Within GFN1-xTB (tight binding), Ni2Co3RuSi4 in Fmm2 is found to have a unit cell volume (80 atoms) of 1034 Å³.
BaLa2Mn3Sn3 in P4/nmm was studied in r2SCAN meta-GGA, where its unit cell volume equals 503.5 Å³, its number of atoms in the cell equals 18 and its volume per atom equals 27.97 Å³.
GeC in R-3m was studied in GFN1-xTB (tight binding), where its unit cell volume (hexagonal axes) equals 155.0 Å³ and its number of atoms in the cell equals 12.
Within DFT-LDA, CuYSe2 in P3m1 is found to have a unit cell volume (Z = 1) of 97.69 Å³ and a volume per atom of 24.42 Å³.
Within DFT (PBEsol), fcc Ag is found to have a unit cell volume of 66.46 Å³ and a number of atoms in the cell of 4.
tin germanide (SnGe3) in P-4m2 was studied in PET-MAD-S 1.6 (machine-learned potential), where its unit cell volume equals 104.0 Å³, its number of formula units Z equals 1 and its volume per atom equals 25.99 Å³.
Within r2SCAN meta-GGA, strontium zinc nitride (SrZn2N2) in C2/m is found to have a unit cell volume of 405.9 Å³, a number of formula units Z of 6 and a volume per atom of 13.53 Å³.
Within PBE+U, EuB2S4 in P2_1/c is found to have a unit cell volume (28 atoms) of 534.2 Å³.
calcium niobium sulfide (CaNb2S6) in C2/m was studied in PET-OMat-S (machine-learned potential), where its unit cell volume equals 450.4 Å³ and its number of formula units Z equals 2.
the Sc-Ir-Ga compound Sc2IrGa8 in P4/mmm was studied in r2SCAN meta-GGA, where its unit cell volume equals 186.8 Å³ and its number of formula units Z equals 1.
Lu4BiO4Br in Imma was studied in r2SCAN meta-GGA, where its unit cell volume equals 728.0 Å³ and its number of atoms in the cell equals 40.
Within DFT (PBEsol), TiWCu2Ge4 in P4mm is found to have a unit cell volume (8 atoms) of 114.9 Å³.
Within r2SCAN+rVV10, C24H28N2 in P-1 is found to have a unit cell volume of 449.8 Å³ and a number of formula units Z of 1.
Within DFT (PBEsol), the Th-Pt-Au compound Th2PtAu3 in P-6m2 is found to have a unit cell volume (6 atoms) of 130.1 Å³ and a volume per atom of 21.68 Å³.
Within DFT (PBEsol), MnFeHfGe2 in I-4m2 is found to have a unit cell volume (Z = 2) of 145.6 Å³.
Within WC, Pb3SeTe2 in I4/mmm is found to have a unit cell volume of 388.7 Å³ and a number of atoms in the cell of 12.
Within AM05, cubic AlP is found to have a unit cell volume (8 atoms) of 165.4 Å³.
Within r2SCAN meta-GGA, Pt4SeS3 in I-42m is found to have a unit cell volume of 310.4 Å³ and a number of atoms in the cell of 16.
Sn2TaSe4Te2 in C2/m was studied in PET-OMAD-S (machine-learned potential), where its unit cell volume (18 atoms) equals 476.7 Å³ and its volume per atom equals 26.48 Å³.
Within M06-SX, CdZn2S2Se in R3m is found to have a unit cell volume (hexagonal axes) of 402.5 Å³ and a number of formula units Z of 3.
magnesium zinc telluride (Mg3Zn4Te7) in R3m was studied in r2SCAN meta-GGA, where its unit cell volume (hexagonal axes) equals 1290 Å³, its number of atoms in the cell equals 42 and its volume per atom equals 30.71 Å³.
aluminum iridium chromium oxide (Al2IrCrO8) in Cmmm was studied in PET-OMat-S (machine-learned potential), where its unit cell volume equals 236.8 Å³, its number of formula units Z equals 2 and its volume per atom equals 9.866 Å³.
Within r2SCAN meta-GGA, Sc3SiS2 in Immm is found to have a unit cell volume (Z = 2) of 224.3 Å³ and a volume per atom of 18.69 Å³.
Within r2SCAN meta-GGA, the Fe-Ni compound Fe3Ni in R-3m is found to have a unit cell volume (hexagonal axes, Z = 3) of 138.1 Å³ and a volume per atom of 11.51 Å³.